First-principles data

According to DFT-r2SCAN, orthorhombic Al2B2Fe3 (space group Cmmm, No. 65) (remark: the magnetic order is undecided) has a magnetic moment of 0.00 μB/formula unit.

At the r2SCAN+rVV10 level, triclinic ClF3Os (space group P-1, No. 2) shows a magnetic moment of 0.00 μB/formula unit.

According to DFT-r2SCAN, hexagonal CuN2Ti3 (space group P6_3/mmc, No. 194) has a magnetic moment of 0.00 μB/formula unit.

At the DFT-r2SCAN level, cubic InMoV2 (space group Fm-3m, No. 225) shows a magnetic moment of 0.00 μB/formula unit.